Computed values

Calculations on swedenborgite (NaBe₄SbO₇) with DFT (r2SCAN) yield an absolute value of the nuclear quadrupole coupling constant of antimony of 3.74 MHz and a Sb NQR frequency ν_NQR (highest line) of 1.12 MHz. Calculations on In₁₄BiSb in Amm2 with DFT (r2SCAN) yield an absolute value of the nuclear quadrupole coupling constant of antimony of 156 MHz and a Sb NQR frequency ν_NQR (highest line) of 45.0 MHz. Calculations on CuMgInF₆ in P4₂nm with DFT (r2SCAN) yield an absolute value of the nuclear quadrupole coupling constant of magnesium of 3.13 MHz, a Mg NQR frequency ν_NQR (highest line) of 0.899 MHz, a principal EFG component Vzz at the In site of 4.49 ×10²¹ V/m², an In quadrupolar asymmetry parameter ηQ of 0.16, an absolute value of the nuclear quadrupole coupling constant of indium of 83.7 MHz and an In NQR frequency ν_NQR (highest line) of 13.9 MHz. With r2SCAN+rVV10, we obtain for Na₃Ba₂SrAs₂P in Amm2 an absolute value of the nuclear quadrupole coupling constant of strontium of 37.2 MHz, a Sr NQR frequency ν_NQR (highest line) of 6.19 MHz, a principal EFG component Vzz at the As site of -3.09 ×10²¹ V/m², an As quadrupolar asymmetry parameter ηQ of 0.84, an absolute value of the nuclear quadrupole coupling constant of arsenic of 23.2 MHz and an As NQR frequency ν_NQR (highest line) of 12.9 MHz.